DFT results

PBEsol gives PdSnS2 [R-3m] a unit cell volume (hexagonal axes) of 218.1 Å³ and a number of formula units Z of 3.
GFN1-xTB (tight binding) predicts that rhombohedral GeBi6Te10 [R-3m] has a volume of the unit cell (hexagonal axes, Z = 3) of 1495 Å³.
LDA gives cubic Ba2ZnWO6 (barium zinc tungstate) [Fm-3m] a cell volume V (Z = 4) of 514.6 Å³.
r2SCAN predicts that Sr4Zn3Ge [Pmm2] has a conventional cell volume (8 atoms) of 246.9 Å³.
r2SCAN predicts that tetragonal K2AuCl4 [P4/mmm] has a conventional cell volume (Z = 1) of 207.0 Å³.
mBEEF predicts that rhombohedral LuAl3O6 [R3] has a unit-cell volume (hexagonal axes) of 285.1 Å³ and a number of atoms in the cell of 30.
EAM (force field) gives tetragonal MgTi [P4/nmm] (remark: doubtful: it relaxed to a cell whose proportions differ from the given one's by over 8%) a unit-cell volume of 80.47 Å³ and a number of atoms in the cell of 4.
SevenNet-0+D3(BJ) (machine-learned potential) gives tetragonal Sr6PbSnO2 [P4/mmm] a unit cell volume (Z = 1) of 271.0 Å³ and a volume per atom of 27.10 Å³.